{"compound": "BaMgSnSb2", "space_group": "Cmc21", "method": "r²SCAN+rVV10", "ε″ (interband, 3 eV)": 17, "ε″ (interband, 5 eV)": 7.8}
{"compound": "La₂SbTe", "space_group": "Pmmn", "method": "r²SCAN+rVV10", "ε″ (interband, 0.5 eV)": 2.3, "ε″ (interband, 0.75 eV)": 0.61, "ε″ (interband, 1 eV)": 0.33, "ε″ (interband, 1.25 eV)": 0.43, "ε″ (interband, 1.5 eV)": 1.2, "ε″ (interband, 2 eV)": 5.2}
{"compound": "Sn₄Al₂Y₃", "space_group": "C2/m", "method": "r2SCAN", "ε″ (interband, 3 eV)": 19, "ε″ (interband, 5 eV)": 7.3}
{"compound": "Mn6C2N", "space_group": "P-31m", "method": "r2SCAN", "ε″ (interband, 3 eV)": 14, "ε″ (interband, 5 eV)": 9.1}
{"compound": "Pt9CuGa2", "space_group": "P4/mmm", "method": "r2SCAN", "ε″ (interband, 3 eV)": 14, "ε″ (interband, 5 eV)": 5.8}
{"compound": "CoFeW", "space_group": "Imma", "method": "r2SCAN", "ε″ (interband, 0.5 eV)": 74, "ε″ (interband, 0.75 eV)": 68, "ε″ (interband, 1 eV)": 52, "ε″ (interband, 1.25 eV)": 40, "ε″ (interband, 1.5 eV)": 36, "ε″ (interband, 2 eV)": 26}
{"compound": "Sr3SnN", "space_group": "Pm-3m", "method": "r²SCAN+rVV10", "ε″ (interband, 0.5 eV)": 17, "ε″ (interband, 0.75 eV)": 18, "ε″ (interband, 1 eV)": 9.0, "ε″ (interband, 1.25 eV)": 4.4, "ε″ (interband, 1.5 eV)": 3.9, "ε″ (interband, 2 eV)": 1.3}
{"compound": "SnFe₃", "space_group": "I4/mmm", "method": "r2SCAN", "ε″ (interband, 0.5 eV)": 32, "ε″ (interband, 0.75 eV)": 24, "ε″ (interband, 1 eV)": 16, "ε″ (interband, 1.25 eV)": 22, "ε″ (interband, 1.5 eV)": 17, "ε″ (interband, 2 eV)": 12}
{"compound": "CuPtSrGe₂", "space_group": "I-4m2", "method": "r2SCAN", "ε″ (interband, 0.5 eV)": 52, "ε″ (interband, 0.75 eV)": 22, "ε″ (interband, 1 eV)": 15, "ε″ (interband, 1.25 eV)": 10, "ε″ (interband, 1.5 eV)": 7.6, "ε″ (interband, 2 eV)": 8.6}
{"compound": "CaAg2Al3", "space_group": "P6/mmm", "method": "r2SCAN", "ε″ (interband, 3 eV)": 15, "ε″ (interband, 5 eV)": 4.6}
{"compound": "CuRuYLa", "space_group": "F-43m", "method": "r2SCAN", "ε″ (interband, 0.5 eV)": 20, "ε″ (interband, 0.75 eV)": 36, "ε″ (interband, 1 eV)": 56, "ε″ (interband, 1.25 eV)": 24, "ε″ (interband, 1.5 eV)": 17, "ε″ (interband, 2 eV)": 20}
{"compound": "In₄Au₃Ba₂Ge", "space_group": "P-4m2", "method": "r2SCAN", "ε″ (interband, 3 eV)": 11, "ε″ (interband, 5 eV)": 5.9}
{"compound": "Zn₅Mg₇Ca", "space_group": "Imm2", "method": "r2SCAN", "ε″ (interband, 0.5 eV)": 140, "ε″ (interband, 0.75 eV)": 75, "ε″ (interband, 1 eV)": 53, "ε″ (interband, 1.25 eV)": 50, "ε″ (interband, 1.5 eV)": 37, "ε″ (interband, 2 eV)": 21}
{"compound": "AuAg₄O₄", "space_group": "I4/m", "method": "r2SCAN", "ε″ (interband, 0.5 eV)": 4.2, "ε″ (interband, 0.75 eV)": 4.3, "ε″ (interband, 1 eV)": 3.1, "ε″ (interband, 1.25 eV)": 1.2, "ε″ (interband, 1.5 eV)": 2.1, "ε″ (interband, 2 eV)": 4.3}
{"compound": "Al₃Ir₂Y", "space_group": "P6/mmm", "method": "r2SCAN", "ε″ (interband, 0.5 eV)": 39, "ε″ (interband, 0.75 eV)": 32, "ε″ (interband, 1 eV)": 34, "ε″ (interband, 1.25 eV)": 26, "ε″ (interband, 1.5 eV)": 12, "ε″ (interband, 2 eV)": 8.3}
{"compound": "Zn₅Ag₅Ca₂", "space_group": "Pmmm", "method": "r2SCAN", "ε″ (interband, 3 eV)": 4.8, "ε″ (interband, 5 eV)": 5.0}
{"compound": "AgPd₂Fe", "space_group": "R3m", "method": "r2SCAN", "ε″ (interband, 3 eV)": 13, "ε″ (interband, 5 eV)": 4.9}
{"compound": "Fe8As", "space_group": "I4/mmm", "method": "r2SCAN", "ε″ (interband, 3 eV)": 15, "ε″ (interband, 5 eV)": 6.5}
{"compound": "In₂AuBaSi", "space_group": "I4mm", "method": "r2SCAN", "ε″ (interband, 3 eV)": 16, "ε″ (interband, 5 eV)": 5.1}
{"compound": "MnNb₂Ta", "space_group": "I4/mmm", "method": "r2SCAN", "ε″ (interband, 0.5 eV)": 44, "ε″ (interband, 0.75 eV)": 45, "ε″ (interband, 1 eV)": 36, "ε″ (interband, 1.25 eV)": 39, "ε″ (interband, 1.5 eV)": 33, "ε″ (interband, 2 eV)": 26}
{"compound": "Ti8C4N", "space_group": "R-3m", "method": "r2SCAN", "ε″ (interband, 3 eV)": 14, "ε″ (interband, 5 eV)": 9.0}
{"compound": "GaCaBa", "space_group": "P4/nmm", "method": "r2SCAN", "ε″ (interband, 3 eV)": 8.7, "ε″ (interband, 5 eV)": 3.3}
{"compound": "CuNi₂Ta", "space_group": "Pmmn", "method": "r2SCAN", "ε″ (interband, 3 eV)": 21, "ε″ (interband, 5 eV)": 11}
{"compound": "Ir₅Ni₅La₂", "space_group": "Pmmm", "method": "r2SCAN", "ε″ (interband, 3 eV)": 13, "ε″ (interband, 5 eV)": 6.8}
{"compound": "NiYGe₃", "space_group": "I4mm", "method": "r2SCAN", "ε″ (interband, 0.5 eV)": 47, "ε″ (interband, 0.75 eV)": 46, "ε″ (interband, 1 eV)": 40, "ε″ (interband, 1.25 eV)": 34, "ε″ (interband, 1.5 eV)": 37, "ε″ (interband, 2 eV)": 27}
{"compound": "Ga₅Au", "space_group": "C2/m", "method": "r2SCAN", "ε″ (interband, 3 eV)": 13, "ε″ (interband, 5 eV)": 3.5}
{"compound": "Ag₂Pt₃Pd", "space_group": "P-3m1", "method": "r2SCAN", "ε″ (interband, 0.5 eV)": 78, "ε″ (interband, 0.75 eV)": 61, "ε″ (interband, 1 eV)": 35, "ε″ (interband, 1.25 eV)": 28, "ε″ (interband, 1.5 eV)": 24, "ε″ (interband, 2 eV)": 16}
{"compound": "ordered Cs₀.₅Li₀.₅Te", "space_group": "I-42d", "method": "r²SCAN+rVV10", "ε″ (interband, 3 eV)": 2.8, "ε″ (interband, 5 eV)": 3.4}
{"compound": "Cu5Zn", "space_group": "P-62m", "method": "r2SCAN", "ε″ (interband, 3 eV)": 6.1, "ε″ (interband, 5 eV)": 6.7}
{"compound": "Pd₄Ba₃As₄", "space_group": "Pmmm", "method": "r2SCAN", "ε″ (interband, 0.5 eV)": 30, "ε″ (interband, 0.75 eV)": 17, "ε″ (interband, 1 eV)": 12, "ε″ (interband, 1.25 eV)": 9.6, "ε″ (interband, 1.5 eV)": 11, "ε″ (interband, 2 eV)": 7.8}
{"compound": "Sc4Ir5In", "space_group": "P4/mmm", "method": "r2SCAN", "ε″ (interband, 0.5 eV)": 92, "ε″ (interband, 0.75 eV)": 89, "ε″ (interband, 1 eV)": 63, "ε″ (interband, 1.25 eV)": 33, "ε″ (interband, 1.5 eV)": 25, "ε″ (interband, 2 eV)": 15}
{"compound": "In₃Sr", "space_group": "P6₃/mmc", "method": "r2SCAN", "ε″ (interband, 0.5 eV)": 62, "ε″ (interband, 0.75 eV)": 49, "ε″ (interband, 1 eV)": 45, "ε″ (interband, 1.25 eV)": 39, "ε″ (interband, 1.5 eV)": 36, "ε″ (interband, 2 eV)": 17}